First-principles data

Zn4Pd5Ni (P4/mmm, #123) by r2SCAN meta-GGA -> electronic DOS at the Fermi energy 0.37 per eV per atom
K3MoOS4H (Pmn21, #31) by r²SCAN+rVV10 -> rms vibrational amplitude of O in the a direction at 298 K 0.163 Å, √⟨u_b²⟩ of O at 298 K 0.166 Å, u_rms of O along c at 298 K 0.128 Å, rms vibrational amplitude of H in the a direction at 298 K 0.271 Å, √⟨u_b²⟩ of H at 298 K 0.254 Å, u_rms of H along c at 298 K 0.190 Å
IrLaGeP (P4/nmm, #129) by r2SCAN meta-GGA -> mean atomic volume 20.9 Å³/atom
NaCaAs (F-43m) by r2SCAN meta-GGA -> calculated density 2.764 g cm⁻³, mean distance to the closest neighbouring atom 2.997 Å, lattice parameter a 6.922 Å, mean distance between the arsenic site and the 8 closest atoms 2.997 Å